Calculated properties

According to PBEsol, GaAl₃Te₂Se₂ (space group C2) has a conventional cell volume of 388.0 Å³ and a number of atoms in the cell of 16.